First-principles data

Q: What does PBEsol give for Zr₂V₆SiGe₃ in No. 5?
A: The cell volume V is 360.3 Å³ and the number of atoms in the cell is 24.

Q: What does HSE06 give for BaHgGa₂Al in No. 119?
A: The cell volume V (Z = 2) is 237.3 Å³.

Q: What does PBEsol give for Ru in No. 225?
A: The cell volume V is 53.13 Å³, the number of atoms in the cell is 4 and the volume per atom is 13.28 Å³.

Task: estimate the PBEsol result for PdB₄ in No. 166.
Answer: cell volume V (hexagonal axes, 15 atoms) 121.5 Å³